r2SCAN+U run on FeIn3Ti2O10 (P21) finished: magnetic moment = 0.00 μB/formula unit
PBE run on Cr4MoN5 (R-3m, No. 166) (remark: another spin order may be lower) finished: magnetic moment = 10.37 μB/formula unit
r2SCAN run on CsAgAlF6 (C2/c, No. 15) finished: magnetic moment = 0.00 μB/formula unit
r2SCAN+rVV10 run on Tl2ZnTe2 (Ibam) finished: magnetic moment = 0.00 μB/formula unit
PBE run on TaCrN2 (P-6m2) (remark: not the ground state) finished: magnetic moment = 0.79 μB/formula unit
r2SCAN+rVV10 run on YBi2SbTe6 (F222) finished: magnetic moment = 0.00 μB/formula unit
r2SCAN run on RbRhHg4 (P4/mmm, No. 123) finished: magnetic moment = 0.00 μB/formula unit
r2SCAN run on Nb6Co7 mu phase (remark: other calculations of this phase find no net moment) finished: magnetic moment = 10.36 μB/formula unit